Calculated properties

When non-crystalline In2O3-SnO2-WO3 (molar ratio 44.9:34.8:20.3) is calculated with r2SCAN+rVV10 (remark: a learned potential made the glass), the phonon entropy at 300 K is 2.59 k_B per atom and the vibrational zero-point energy is 65.1 meV/atom.

We ran r2SCAN, harmonic, at constant volume on K3NaLa4O8 [Pmm2] and found that its r²SCAN-calculated harmonic lattice heat capacity Cv at 298 K is 358 J/(mol K).

We ran DFT-r2SCAN on SrPtSn2Ge [I4mm, no. 107] and found that its E_hull is 0.0 meV/atom, its cohesive energy of the solid is 4.23 eV per atom, its density of states at the Fermi level is 0.26 per eV per atom, its band value of the electronic specific heat coefficient is 3.05 mJ/(mol K²), its density ρ is 8.14 g cm⁻³ and its formation energy per atom including spin-orbit coupling is -0.644 eV per atom.

We ran DFT-r2SCAN on LaCoPdSi2 [I-4m2] and found that its E_hull is 15 meV/atom, its cohesive energy of the solid is 5.21 eV per atom, its density of states at the Fermi level is 0.40 per eV per atom, its band value of the electronic specific heat coefficient is 4.75 mJ/(mol K²) and its density ρ is 6.87 g cm⁻³.

When RuSe4 [C2/m, no. 12] is calculated with PBEsol+DMFT, the electronic specific-heat coefficient γ is 2.880 mJ/(mol K²).

We ran DFT-PBEsol on ordered Mg2Sn0.75Ge0.25 [Pm-3m, no. 221] and found that its directionally averaged linear coefficient of thermal expansion (CTE) at 300 K is 16.11 ppm/K, its Gruneisen gamma at 300 K is 1.408, its CP(T = 300 K) is 71.82 J/(mol K) and its absolute entropy at 298.15 K is 100.08 J/(mol K).

When La6InBi2Te3 [C2/m] is calculated with r2SCAN+rVV10, the E_hull is 31 meV/atom, the cohesive energy of the solid is 4.84 eV per atom, the density of states at the Fermi level is 0.37 per eV per atom, the band value of the electronic specific heat coefficient is 10.4 mJ/(mol K²), the density ρ is 6.90 g cm⁻³ and the formation energy per atom including spin-orbit coupling is -1.448 eV per atom.

We ran DFT-r2SCAN on Mn6Rh5Au [Immm, no. 71] and found that its E_hull is 8 meV/atom, its cohesive energy of the solid is 4.58 eV per atom, its density of states at the Fermi level is 0.46 per eV per atom, its band value of the electronic specific heat coefficient is 13.1 mJ/(mol K²), its density ρ is 10 g cm⁻³ and its formation energy per atom including spin-orbit coupling is -0.420 eV per atom.